crystal, method, remark, n-type Schottky barrier height [eV], p-type Schottky barrier height [eV]
Zn(10-10)/monolayer PtSe₂ junction, r2SCAN+rVV10 with HSE06 band edges, "this method failed a lab check: a barrier's change between two contacts, against spectra", 0.755, 0.986